Computed values

Rb<sub>2</sub>PaPu<sub>2</sub>Se<sub>6</sub> in C2/m by r2SCAN+rVV10 => m<sub>e</sub>* 24.00 m₀
LiGdCl<sub>4</sub> in I4<sub>1</sub>/a, at a temperature of 300 K by DFT-r2SCAN => κ<sub>lat</sub> (a axis) 1.5 W/m·K, κ<sub>L</sub>,b 1.5 W/m·K, κ<sub>lat</sub> (c axis) 1.6 W/m·K
Cs5TlCl6 in C2/m by r2SCAN+rVV10 => distance between the nearest thallium and chlorine atoms 3.27 Å, distance between the nearest cesium and chlorine atoms 3.41 Å
Ca<sub>2</sub>IrIn<sub>3</sub> in P6<sub>3</sub>/mmc by DFT-r2SCAN => magnitude of the In quadrupole coupling constant 274 MHz, highest nuclear quadrupole resonance frequency of indium 45.5 MHz